First-principles data

compound	symmetry	method	result
Zr8FeCoZn2	I4/mmm, tetragonal	DFT (r2SCAN)	volume of the unit cell 467.0 Å³; number of atoms in the cell 24; volume per atom 19.46 Å³
TiHg	P4/mmm, tetragonal	hybrid DFT (HSE06)	volume of the unit cell 36.98 Å³; number of formula units Z 1
Sc3Ir3Co3AlIn2	Imm2, orthorhombic	DFT (r2SCAN)	volume of the unit cell (Z = 2) 364.1 Å³
GdRuAsO	P4/nmm, tetragonal	DFT (r2SCAN)	volume of the unit cell (Z = 2) 133.5 Å³